First-principles data

[r2SCAN+rVV10 shifted to the HSE06 gap] Mg2Al2Se5 (magnesium aluminum selenide) (No. 164): static refractive index n(0) = 2.37, ε∞ = 5.61, refractive index at 589 nm = 2.50, long-wavelength Δn = 0.079, refractive-index anisotropy at 589 nm = 0.094, lowest photon energy with direct absorption coefficient α_dir ≥ 1 μm⁻¹ = 3.03 eV
[r2SCAN+rVV10] Cu13Cd4Sb4S20 (No. 143), without spin polarization: ΔEf = -0.38 eV per atom